First-principles data

Bi2InZnBa (C2/m, #12) by r2SCAN+rVV10 => quadrupole coupling size (Zn) 6.92 MHz, highest NQR line (Zn) 1.94 MHz, field gradient Vzz (In) 6.10 ×10²¹ V/m², field gradient's asymmetry (In) 0.26, quadrupole coupling size (In) 114 MHz, highest NQR line (In) 18.9 MHz
C16H14Cl2Mo2N6O5 (P-1, #2) by r2SCAN+rVV10 => quadrupole coupling size (Cl) 28.0 MHz, highest NQR line (Cl) 14.1 MHz
InZnNi4 (C2/m, #12) by DFT (r2SCAN) => quadrupole coupling size (In) 99.3 MHz, highest NQR line (In) 15.2 MHz
Tl2PbOsO6 (R-3) by DFT (r2SCAN) => quadrupole coupling size (O) 1.53 MHz, highest NQR line (O) 0.433 MHz